[PBEsol] Zn₃MgS₂Se₂ (space group #156): unit cell volume = 172.9 Å³, number of formula units Z = 1, volume per atom = 21.62 Å³
[PBE] SrIn2S4 (space group Cccm): unit cell volume (28 atoms) = 750.1 Å³
[MACE-MPA-0 (machine-learned potential)] AuLaO₃ (space group #167): volume of the conventional unit cell (hexagonal axes, 30 atoms) = 422.8 Å³
[r2SCAN+SOC] PtRuO₄ (space group #65): unit cell volume (12 atoms) = 128.0 Å³
[r2SCAN] La₉NaK₁₀H₂O₁₈ (space group #12): cell volume V (Z = 4) = 2974 Å³, volume per atom = 18.59 Å³
[PET-OMat-S (machine-learned potential)] CdMgS₂ (space group #59): unit cell volume = 155.5 Å³, number of formula units Z = 2, volume per atom = 19.44 Å³
[PBEsol] V₂Sr₃O₈ (space group #5): cell volume V (Z = 2) = 360.0 Å³, volume per atom = 13.84 Å³
[PET-MAD-S 1.6+D3(BJ) (machine-learned potential)] Ga4Al4Se7S (space group P3m1): volume of the conventional unit cell = 386.6 Å³, number of formula units Z = 1
[r2SCAN] Bi₂LiNa₅O₈ (space group #65): cell volume V = 403.8 Å³, number of formula units Z = 2
[r2SCAN] γ-ZrH: unit cell volume (Z = 2) = 52.47 Å³
[MACE-MPA-0 (machine-learned potential)] Cu₅In₃O₄ (space group #8): volume of the conventional unit cell = 393.2 Å³, number of formula units Z = 2
[SevenNet-l3i5 (machine-learned potential)] PbCaH4 (space group Pmn21): cell volume V (Z = 2) = 158.6 Å³
[r2SCAN] RuAcGeN (space group #129): unit-cell volume = 147.2 Å³, number of atoms in the cell = 8
[r2SCAN+rVV10] IrSeBr (space group Pnma): unit cell volume (12 atoms) = 269.2 Å³
[PBEsol] Ag₃Zr (space group #194): unit cell volume = 144.2 Å³, number of atoms in the cell = 8, volume per atom = 18.03 Å³
[LDA] In3GaAl2Sb6 (space group Pmm2): conventional cell volume = 367.9 Å³, number of formula units Z = 1, volume per atom = 30.66 Å³
[revPBE0] Sr₆SiGeO₂ (space group #44): volume of the conventional unit cell = 522.2 Å³, number of formula units Z = 2
[MACE-MPA-0 (machine-learned potential)] BaGa2HfO6 (space group P4/mmm): unit-cell volume = 117.3 Å³, number of formula units Z = 1, volume per atom = 11.73 Å³
[r2SCAN] BiSc₂Sb (space group #194): unit cell volume (8 atoms) = 212.9 Å³
[MACE-MPA-0 (machine-learned potential)] ordered NdP₀.₅Sb₀.₅ (space group #123) (remark: not the ground state): unit cell volume = 117.2 Å³, number of atoms in the cell = 4, volume per atom = 29.30 Å³
[PET-OMat-S+D3(BJ) (machine-learned potential)] Ge₃SnSiC₃ (space group #8): volume of the conventional unit cell (16 atoms) = 235.6 Å³
[PBEsol] La₆P₂Se₃S (space group #5): unit cell volume = 638.4 Å³, number of formula units Z = 2
[PET-OMat-S (machine-learned potential)] AgCu₂Ti₃S₈ (space group #166): unit-cell volume (hexagonal axes) = 776.2 Å³, number of atoms in the cell = 42
[r2SCAN+rVV10] LaCoNiGa5 (space group Imm2): cell volume (16 atoms) = 265.6 Å³, volume per atom = 16.60 Å³
[PET-OMat-S (machine-learned potential)] ZnK₄Sb₂ (space group #20): cell volume = 1131 Å³, number of atoms in the cell = 28, volume per atom = 40.38 Å³
[r2SCAN+U] Li4Fe3F12 (space group C2): unit cell volume = 392.9 Å³, number of formula units Z = 2, volume per atom = 10.34 Å³
[r2SCAN] Ca8Ir2Au (space group Cm): unit cell volume = 649.0 Å³, number of atoms in the cell = 22
[PET-MAD-S 1.6 (machine-learned potential)] BAlP₂ (space group #160): volume of the unit cell (hexagonal axes, Z = 3) = 191.3 Å³
[PBEsol] Be₂SrGe₂ (space group #139): cell volume = 167.0 Å³, number of atoms in the cell = 10
[PBEsol] GaAlIn₂S₂Te₂ (space group #5): unit cell volume = 430.3 Å³, number of formula units Z = 2, volume per atom = 26.89 Å³
[LDA] Na2NBr (space group P-6m2): unit cell volume (8 atoms) = 153.5 Å³, volume per atom = 19.19 Å³
[HSE06] Sc₄Y₃GdO₁₂ (space group #6): unit cell volume = 245.4 Å³, number of atoms in the cell = 20